According to DFT (r2SCAN), C6Cs2FeN6Na (space group P21/c, monoclinic) has a CBM effective mass of 34.00 m_0.
According to r²SCAN+rVV10, příbramite (CuSbSe2) has a CBM effective mass of 0.50 m_0.
According to DFT (PBEsol), Ba2AuN (space group R3m) (remark: doubtful) has a CBM effective mass of 0.24 m_0.
According to DFT (r2SCAN), Y3SbS6 (space group Cmc21) has a CBM effective mass of 1.10 m_0.
At the DFT (r2SCAN) level, AgNbO3 (space group R-3, rhombohedral) shows a CBM effective mass of 2.00 m_0.
At the hybrid DFT (HSE06) level, CaN2SrZn (space group I4mm, tetragonal) shows a CBM effective mass of 0.35 m_0.
At the DFT (r2SCAN) level, BaO7Si2Ti (space group C2, monoclinic) shows a CBM effective mass of 20.00 m_0.
According to DFT (r2SCAN), O8PdRbS2 (space group C2/m, monoclinic) has a CBM effective mass of 2.20 m_0.
At the WC level, Ba3OS2 (space group P-3m1, trigonal) shows a CBM effective mass of 0.46 m_0.
According to DFT (r2SCAN), AgCuSe3Zr (space group P21/m, monoclinic) has a CBM effective mass of 0.73 m_0.
According to DFT (r2SCAN), Ca5Ga6O14 (space group Cmc21, orthorhombic) has a CBM effective mass of 0.40 m_0.
At the DFT (r2SCAN) level, Bi4Ir4STe3 (space group R3, rhombohedral) (remark: doubtful: the gap is so narrow that the bands may be inverted) shows a CBM effective mass of 0.29 m_0.